DFT results

Ba8Ga2Sn in C2/m | DFT-r2SCAN | energy above the convex hull: 31 meV/atom | cohesive energy: 2.65 eV per atom | density of states at the Fermi energy: 0.43 per eV per atom | unrenormalized Sommerfeld coefficient γ0: 11.1 mJ/(mol K²) | density ρ: 4.62 g/cm³ | DFT+SOC formation energy: -0.361 eV per atom
TaPd in P4/mmm | PBEsol+DMFT | Sommerfeld constant: 3.558 mJ/(mol K²)
VMoN in P4/nmm | PBEsol+DMFT | Sommerfeld constant: 4.929 mJ/(mol K²)
amorphous (Ta₂O₅)₀.₅(La₂O₃)₀.₂₅(Nb₂O₅)₀.₂₅ | r2SCAN+rVV10 (remark: a learned potential made the glass) | S_vib(300 K): 2.57 k_B per atom | phonon zero-point energy: 67.9 meV/atom
beta-silver(I) selenide (Ag2Se) | DFT-r2SCAN | lowest zone-center optical phonon frequency (negative if imaginary): 28.51 cm^-1 | directionally averaged linear coefficient of thermal expansion (CTE) at room temperature: 17.36 ppm/K | Gruneisen gamma at room temperature: 1.642 | constant-pressure heat capacity at room temperature: 75.21 J/(mol K) | entropy S at T = 298.15 K: 148.41 J/(mol K) [experimental value: linear thermal expansion coefficient = 35.4 10⁻⁶/K (α, orthorhombic, 298 K), heat capacity = 83.68 J/(mol K) (298 K), standard entropy = 154.6 J/(mol K) (α (naumannite), solid-state EMF cell)]
V2CuSn in P4/mmm | DFT-r2SCAN | energy above the convex hull: 30 meV/atom | cohesive energy: 4.22 eV per atom | density of states at the Fermi energy: 0.39 per eV per atom | unrenormalized Sommerfeld coefficient γ0: 3.64 mJ/(mol K²) | density ρ: 7.72 g/cm³ | DFT+SOC formation energy: -0.097 eV per atom
MgScRhPt in F-43m | PBEsol+DMFT | Sommerfeld constant: 5.468 mJ/(mol K²)
CuNiPtS₄ in Imma | DFT-r2SCAN | energy above the convex hull: 0.0 meV/atom | cohesive energy: 4.18 eV per atom | density of states at the Fermi energy: 0.24 per eV per atom | unrenormalized Sommerfeld coefficient γ0: 3.99 mJ/(mol K²) | density ρ: 6.32 g/cm³ | DFT+SOC formation energy: -0.463 eV per atom
BaPt₆B₂ in P6/mmm | DFT-r2SCAN | energy above the convex hull: 0.0 meV/atom | cohesive energy: 5.94 eV per atom | density of states at the Fermi energy: 0.27 per eV per atom | unrenormalized Sommerfeld coefficient γ0: 5.67 mJ/(mol K²) | density ρ: 14.18 g/cm³ | DFT+SOC formation energy: -0.509 eV per atom
ordered Ba₀.₅Sr₀.₂₅Ca₀.₂₅ in Pmmm | DFT-r2SCAN | energy above the convex hull: 30 meV/atom | cohesive energy: 1.97 eV per atom | density of states at the Fermi energy: 0.72 per eV per atom | unrenormalized Sommerfeld coefficient γ0: 1.70 mJ/(mol K²) | density ρ: 2.89 g/cm³
Fe5Sb4 in Imm2 | DFT-r2SCAN | energy above the convex hull: 113 meV/atom | cohesive energy: 3.61 eV per atom | density of states at the Fermi energy: 0.35 per eV per atom | unrenormalized Sommerfeld coefficient γ0: 7.29 mJ/(mol K²) | density ρ: 8.13 g/cm³ | DFT+SOC formation energy: 0.116 eV per atom
CaZr₂Pt₂ in I4/mmm | DFT-r2SCAN | energy above the convex hull: 60 meV/atom | cohesive energy: 5.89 eV per atom | density of states at the Fermi energy: 0.45 per eV per atom | unrenormalized Sommerfeld coefficient γ0: 5.30 mJ/(mol K²) | density ρ: 8.82 g/cm³ | DFT+SOC formation energy: -0.922 eV per atom
NiCu₁₂Au₃ in P4/mmm | DFT-r2SCAN | energy above the convex hull: 6 meV/atom | cohesive energy: 3.88 eV per atom | density of states at the Fermi energy: 0.24 per eV per atom | unrenormalized Sommerfeld coefficient γ0: 9.0 mJ/(mol K²) | density ρ: 11.68 g/cm³ | DFT+SOC formation energy: -0.035 eV per atom
BaMo₃Se₃ in P6₃/m | DFT-r2SCAN | constant-volume heat capacity at 50 K: 53.2 J/(mol K) | constant-volume heat capacity at 100 K: 113.4 J/(mol K) | constant-volume heat capacity at 200 K: 154.0 J/(mol K) | constant-volume heat capacity at 298 K: 164.5 J/(mol K) | constant-volume heat capacity at 600 K: 172.2 J/(mol K) | constant-volume heat capacity at 1000 K: 173.6 J/(mol K)
Ag₂CO₃ (silver(I) carbonate) in P2₁/m | PET-OMAD-S (machine-learned potential) | lowest zone-center optical phonon frequency (negative if imaginary): 18.81 cm^-1 | directionally averaged linear coefficient of thermal expansion (CTE) at room temperature: 21.73 ppm/K | Gruneisen gamma at room temperature: 1.360 | constant-pressure heat capacity at room temperature: 109.80 J/(mol K) | entropy S at T = 298.15 K: 160.80 J/(mol K) [experimental value: heat capacity = 112.3 J/(mol K) (298 K), standard entropy = 167.4 J/(mol K) (298 K)]
ordered HgGa₂Ge₀.₅Si₀.₅P₄ in Pm | r2SCAN, harmonic, at constant volume | harmonic heat capacity CV at 298 K (r2SCAN): 174.4 J/(mol K)
V₂Ta₃ in R3̄m | PBEsol+DMFT | Sommerfeld constant: 22.345 mJ/(mol K²)
W5Mo in Cmmm | DFT-r2SCAN | energy above the convex hull: 8 meV/atom | cohesive energy: 7.57 eV per atom | density of states at the Fermi energy: 0.39 per eV per atom | unrenormalized Sommerfeld coefficient γ0: 5.46 mJ/(mol K²) | density ρ: 17.71 g/cm³ | DFT+SOC formation energy: 0.008 eV per atom
RhPt₁₄Sb in Cmmm | DFT-r2SCAN | energy above the convex hull: 26 meV/atom | cohesive energy: 5.52 eV per atom | density of states at the Fermi energy: 1.05 per eV per atom | unrenormalized Sommerfeld coefficient γ0: 39.7 mJ/(mol K²) | density ρ: 19.55 g/cm³ | DFT+SOC formation energy: -0.028 eV per atom
Ca2Y2O5 in R-3m | PET-MAD, harmonic, on a structure that the potential relaxed and DFT didn't | ω_upper/ω_lower of the lowest phonon gap (MLIP, 1 if none): 1 | zero-point energy from a machine-learned potential: 55.0 meV/atom | vibrational entropy at 298 K by a learned potential: 196.2 J/(mol K)
ordered Nb₂In₀.₅Ga₀.₅C in P6̄m2 | DFT-r2SCAN | energy above the convex hull: 1 meV/atom | cohesive energy: 6.34 eV per atom | density of states at the Fermi energy: 0.44 per eV per atom | unrenormalized Sommerfeld coefficient γ0: 4.16 mJ/(mol K²) | density ρ: 7.95 g/cm³
Pt2B in Pnnm | r2SCAN, harmonic, at constant volume | harmonic heat capacity CV at 298 K (r2SCAN): 64.2 J/(mol K)
TiSn₂O₆ in P4₂/mnm | DFT-r2SCAN | phonon entropy at 50 K: 6.3 J/(mol K) | phonon entropy at 100 K: 30.6 J/(mol K) | phonon entropy at 200 K: 94.5 J/(mol K) | phonon entropy at 298 K: 153.9 J/(mol K) | phonon entropy at 600 K: 286.2 J/(mol K) | phonon entropy at 1000 K: 395.1 J/(mol K)
fluorite-type cobalt disilicide (CoSi2) | DFT-r2SCAN | directionally averaged linear coefficient of thermal expansion (CTE) at room temperature: 7.822 ppm/K | Gruneisen gamma at room temperature: 1.672 | constant-pressure heat capacity at room temperature: 64.23 J/(mol K) | entropy S at T = 298.15 K: 59.43 J/(mol K) [experimental value: linear thermal expansion coefficient = 10.1 10⁻⁶/K (CaF2 type), heat capacity = 65.47 J/(mol K) (298.15 K), standard entropy = 15.3 cal/(mol K) (CaF2 type, 298 K)]